Computed values

MACE-MPA-0 (machine-learned potential) predicts that BaSrAl7Ga (Cm, no. 8) has a unit cell volume (20 atoms) of 454.3 Å³.
r2SCAN meta-GGA predicts that Li2RbPSe3S (Cm, no. 8) has a unit cell volume (16 atoms) of 402.4 Å³.
DFT (PBEsol) predicts that Ti3ZrO8 (Pmm2, no. 25) has a unit cell volume of 129.5 Å³, a number of formula units Z of 1 and a volume per atom of 10.79 Å³.
DFT (PBEsol) gives KLaHf2O6 (Amm2) a unit cell volume (Z = 2) of 272.6 Å³.
DFT (PBEsol) gives SrCaAgSb (F-43m, no. 216) a unit cell volume (Z = 4) of 444.2 Å³.
r2SCAN+U gives MnFeO2 (Fdd2, no. 43) a unit cell volume (Z = 8) of 407.7 Å³ and a volume per atom of 12.74 Å³.
r2SCAN+rVV10 gives C8H9Cl2NO4 (P-1, no. 2) a unit cell volume of 488.2 Å³ and a number of formula units Z of 2.
r2SCAN meta-GGA gives Mn5Ga3Ge2 (Cmcm, no. 63) a unit cell volume (Z = 4) of 611.2 Å³.
DFT (PBEsol) gives BaSrCa2Bi2O (I4mm, no. 107) a unit cell volume of 410.6 Å³, a number of atoms in the cell of 14 and a volume per atom of 29.33 Å³.
r2SCAN meta-GGA gives SrOs2O6 (R32, no. 155) a unit cell volume (hexagonal axes, Z = 3) of 340.7 Å³.
r2SCAN meta-GGA gives Ru2InP (Pmmn, no. 59) a unit cell volume of 127.4 Å³, a number of atoms in the cell of 8 and a volume per atom of 15.92 Å³.
DFT (PBEsol) predicts that Mg3Pt2Al4 (C2/m, no. 12) has a unit cell volume (18 atoms) of 303.6 Å³.
DFT (PBE) predicts that InGa2AlO6 (R3, no. 146) has a unit cell volume (hexagonal axes, 30 atoms) of 315.3 Å³.
DFT (PBEsol) predicts that copper manganese arsenide (MnCuAs) (Pmm2, no. 25) has a unit cell volume (Z = 2) of 81.94 Å³.
mBEEF predicts that TiAgAl5 (P4/mmm) has a unit cell volume of 117.1 Å³ and a number of formula units Z of 1.
MACE-MPA-0 (machine-learned potential) gives YInGaN3 (C2/m) a unit cell volume (24 atoms) of 305.6 Å³.